With r²SCAN, we obtain for RbLaPd2H6 in C2/c a V/N of 16.1 Å³/atom.